DFT results

crystal  space group  functional  conventional cell volume [Å³]  number of formula units Z
K3CaH5  P4/mbm  r2SCAN  369.4  2